First-principles data

| crystal | symmetry | method | result |
|---|---|---|---|
| Cd$_2$ZnHgTe$_4$ | Pm, no. 6 | GGA-PBEsol | volume of the conventional unit cell 260.8 Å³; number of formula units Z 1 |
| Fe5Co4Ni | P4/mmm | MACE-MPA-0 (machine-learned potential) | volume of the conventional unit cell (10 atoms) 116.9 Å³ |
| MgRh$_2$Ge$_2$ | P$\bar{3}$m1, no. 164 | r²SCAN | volume of the conventional unit cell 80.25 Å³; number of atoms in the cell 5 |
| In$_2$PAs | Pmc2$_1$, no. 26 | HSE | volume of the conventional unit cell 216.1 Å³; number of formula units Z 2; volume per atom 27.01 Å³ |
| TbThN$_2$F | P3m1, no. 156 | r²SCAN | volume of the conventional unit cell 76.60 Å³; number of formula units Z 1 |
| YAl$_6$SiP$_8$ | P3m1, no. 156 | r²SCAN | volume of the conventional unit cell (16 atoms) 330.4 Å³ |
| GaCl$_2$I | C2/m, no. 12 | rVV10 | volume of the conventional unit cell (16 atoms) 533.2 Å³; volume per atom 33.32 Å³ |
| HfMoN$_2$ | P$\bar{6}$m2, no. 187 | GGA-PBEsol | volume of the conventional unit cell 42.82 Å³; number of atoms in the cell 4 |
| Hg$_7$InS$_6$Cl$_5$ | P$\bar{1}$, no. 2 | PBE+D3 | volume of the conventional unit cell (Z = 2) 967.9 Å³; volume per atom 25.47 Å³ |
| Ti2AlC MAX phase | P63/mmc | GGA-PBE | volume of the conventional unit cell 112.0 Å³; number of atoms in the cell 8; volume per atom 14.00 Å³ |
| YPd$_3$B$_2$ | P6/mmm, no. 191 | GGA-PBE | volume of the conventional unit cell 84.18 Å³; number of formula units Z 1 |
| NbSiSb | P4/nmm, no. 129 | r²SCAN | volume of the conventional unit cell (Z = 2) 109.9 Å³ |
| RuNiAl3 | I4mm | GGA-PBEsol | volume of the conventional unit cell 130.2 Å³; number of atoms in the cell 10 |
| rutile HfO$_2$ | P4$_2$/mnm, no. 136 | BLYP | volume of the conventional unit cell 78.56 Å³; number of atoms in the cell 6 |
| CdO | P42/mnm | PET-OMAD-S (machine-learned potential) | volume of the conventional unit cell 134.7 Å³; number of formula units Z 4 |
| VCuAl | P4/nmm, no. 129 | BEEF-vdW | volume of the conventional unit cell 81.91 Å³; number of atoms in the cell 6; volume per atom 13.65 Å³ |